First-principles data

Compound & Space group & System & Method & Remark & Result \\
\hline
AlGa$_{2}$NAs$_{2}$ & I$\bar{4}$m2, no. 119 & (001) in-plane biaxial strain of +2%, no out-of-plane cell relaxation & GGA-PBE & - & strain-induced change in total energy 8.637 meV atom⁻¹; mean in-plane stress (negative in compression) 3.542 GPa \\
Tl2Te5 & I4/m & +1.6% biaxial strain in the (110) plane & GGA-PBE & - & strain-induced change in total energy 1.724 meV atom⁻¹; mean in-plane stress (negative in compression) 0.454 GPa \\
InTi$_{2}$C MAX phase & - & +2% (0001) biaxial strain & PET-OMat-S (machine-learned potential) & - & strain-induced change in total energy 11.39 meV atom⁻¹; mean in-plane stress (negative in compression) 5.829 GPa \\
cristobalite-type boron phosphate & I$\bar{4}$, no. 82 & +1% (110) biaxial strain & MACE-MPA-0 (machine-learned potential) & - & strain-induced change in total energy 1.123 meV atom⁻¹; mean in-plane stress (negative in compression) 1.611 GPa \\
ZnTe (zinc telluride) & F$\bar{4}$3m, no. 216 & -1.2% (001) biaxial strain & Stillinger-Weber (force field) & - & strain-induced change in total energy 1.766 meV atom⁻¹; mean in-plane stress (negative in compression) -0.838 GPa \\
ordered Cd$_{0.5}$Zn$_{0.5}$S & P$\bar{4}$m2, no. 115 & +2.4% (001) biaxial strain & RPBE & - & strain-induced change in total energy 4.991 meV atom⁻¹; mean in-plane stress (negative in compression) 1.413 GPa \\
B2NAs & P-4m2 & +1% biaxial strain in the (001) plane & r²SCAN+rVV10 & - & strain-induced change in total energy 2.505 meV atom⁻¹; mean in-plane stress (negative in compression) 4.380 GPa \\
ordered W$_{0.25}$Mo$_{0.75}$S$_{2}$ & Imm2, no. 44 & [001] axis strained by -3%, remaining dimensions unchanged & r²SCAN+D3(BJ) & - & strain-induced change in total energy 13.02 meV atom⁻¹; uniaxial stress σ (positive in tension) -7.858 GPa \\
cubic KTO & - & [001] axis strained by -4.5%, remaining dimensions unchanged & GGA-PBEsol & - & strain-induced change in total energy 43.86 meV atom⁻¹; uniaxial stress σ (positive in tension) -26.20 GPa \\
body-centered cubic vanadium & - & (001) in-plane biaxial strain of +1%, no out-of-plane cell relaxation & MEAM (force field) & - & strain-induced change in total energy 2.985 meV atom⁻¹; mean in-plane stress (negative in compression) 3.363 GPa \\
ordered Ga$_{0.5}$Al$_{0.5}$P$_{0.25}$As$_{0.75}$ & P$\bar{4}$m2, no. 115 & -0.5% (001) biaxial strain & PET-OMAD-S (machine-learned potential) & - & strain-induced change in total energy 0.360 meV atom⁻¹; mean in-plane stress (negative in compression) -0.525 GPa \\
La$_{4}$N$_{3}$F$_{3}$ & P2/m, no. 10 & -1.5% (001) biaxial strain & r²SCAN & - & strain-induced change in total energy 2.829 meV atom⁻¹; mean in-plane stress (negative in compression) -1.733 GPa \\
rock-salt ScN & Fm-3m & -1.2% biaxial strain in the (001) plane & CHGNet 0.3.0 (machine-learned potential) & - & strain-induced change in total energy 2.744 meV atom⁻¹; mean in-plane stress (negative in compression) -2.988 GPa \\
Al$_{2}$BAs$_{3}$ & I$\bar{4}$m2, no. 119 & (110) in-plane biaxial strain of -1.5%, no out-of-plane cell relaxation & GGA-PBEsol & - & strain-induced change in total energy 5.999 meV atom⁻¹; mean in-plane stress (negative in compression) -3.246 GPa \\
rhombohedral germanium telluride & - & +1% (0001) biaxial strain & MACE-MPA-0 (machine-learned potential) & - & strain-induced change in total energy 1.213 meV atom⁻¹; mean in-plane stress (negative in compression) 0.681 GPa \\
baddeleyite-type TiO2 & P21/c & +3% biaxial strain in the (100) plane & PET-MAD-S 1.6 (machine-learned potential) & doubtful & strain-induced change in total energy -12.78 meV atom⁻¹; mean in-plane stress (negative in compression) -1.012 GPa \\
wurtzite silicon carbide & - & +1.6% (11$\bar{2}$0) biaxial strain & PBE+D4 & - & strain-induced change in total energy 8.771 meV atom⁻¹; mean in-plane stress (negative in compression) 8.481 GPa \\
zinc-blende ZnS & F$\bar{4}$3m, no. 216 & -2.4% uniaxial strain parallel to [111] & GGA-PBEsol & - & strain-induced change in total energy 4.494 meV atom⁻¹; uniaxial stress σ (positive in tension) -2.898 GPa \\
Mg3NF3 & Pm-3m & +2.4% biaxial strain in the (111) plane & DFT-LDA & - & strain-induced change in total energy 9.473 meV atom⁻¹; mean in-plane stress (negative in compression) 6.131 GPa \\
HgBaO$_{2}$ & R$\bar{3}$m, no. 166 & -1% (0001) biaxial strain & r²SCAN & - & strain-induced change in total energy 1.250 meV atom⁻¹; mean in-plane stress (negative in compression) -0.663 GPa \\
Pb3Si5 & Pmm2 & -2% biaxial strain in the (001) plane & GGA-PBE & doubtful & strain-induced change in total energy 4.399 meV atom⁻¹ \\
hexagonal close-packed lutetium & - & -2% uniaxial strain parallel to [0001] & PET-OMAD-S (machine-learned potential) & - & strain-induced change in total energy 3.068 meV atom⁻¹; uniaxial stress σ (positive in tension) -1.821 GPa \\
Si (silicon) & C2/m, no. 12 & +1.6% (001) biaxial strain & GFN1-xTB (tight binding) & - & strain-induced change in total energy 4.379 meV atom⁻¹; mean in-plane stress (negative in compression) 1.874 GPa \\
Al$_{2}$GaP$_{2}$Sb & P3m1, no. 156 & +3% uniaxial strain parallel to [0001] & PET-OMat-S (machine-learned potential) & - & strain-induced change in total energy 7.888 meV atom⁻¹; uniaxial stress σ (positive in tension) 3.463 GPa \\